Simulation summary

Calculations on monoclinic BiCo$_2$GaO$_5$ (space group P2$_1$/c, no. 14) with HSE06+D3 yield a unit cell volume of 465.1 Å³ and a number of atoms in the cell of 36.